DFT results

[r²SCAN] SrF2 (Pnma): unit cell volume (Z = 4) = 176.2 Å³
[PET-OMat-S+D3(BJ) (machine-learned potential)] SeS5 (C2): unit cell volume (Z = 2) = 281.4 Å³
[r²SCAN] SrRuO₄ (P2/c, #13): unit cell volume (12 atoms) = 164.0 Å³
[r²SCAN+rVV10] Rb₂MgSiTe₂Se₂ (Fmm2, #42): unit cell volume = 1004 Å³, number of atoms in the cell = 32
[HSE] Ni₃CuAl₂ (P4/mmm, #123): unit cell volume (6 atoms) = 69.12 Å³
[GGA-PBEsol] AlTaO4 (I41md): unit cell volume = 248.0 Å³, number of formula units Z = 4
[SevenNet-l3i5 (machine-learned potential)] HfZrO₄ (HZO) (I4₁/a, #88): unit cell volume = 276.4 Å³, number of atoms in the cell = 24
[GGA-PBE] CoNi₃Si₄ (R3, #146): unit cell volume (hexagonal axes) = 270.7 Å³, number of formula units Z = 3
[HSE] Ba₄PtP (P2/m, #10): unit cell volume = 292.9 Å³, number of formula units Z = 1
[r²SCAN+rVV10] Mg₂SnSiP₄ (I4̄, #82): unit cell volume = 363.5 Å³, number of formula units Z = 2
[DFT-LDA] magnesite (MgCO3) (R-3c): unit cell volume (hexagonal axes) = 273.1 Å³, number of atoms in the cell = 30
[r²SCAN] NdMg₅As₄ (P3̄m1, #164): unit cell volume (Z = 1) = 221.9 Å³
[PET-OMAD-S (machine-learned potential)] rock-salt yttrium nitride (Fm3̄m, #225): unit cell volume = 114.4 Å³, number of atoms in the cell = 8, volume per atom = 14.30 Å³
[r²SCAN+rVV10] V₂OCl₂ (P6̄m2, #187): unit cell volume (5 atoms) = 81.80 Å³
[vdW-DF-C09] Ba₂HgAuAs₂ (P6̄m2, #187) (remark: doubtful: it relaxed to a cell whose proportions differ from the given one's by over 8%): unit cell volume (6 atoms) = 166.8 Å³, volume per atom = 27.79 Å³
[r²SCAN0] orthorhombic zinc germanium nitride: unit cell volume = 178.7 Å³, number of atoms in the cell = 16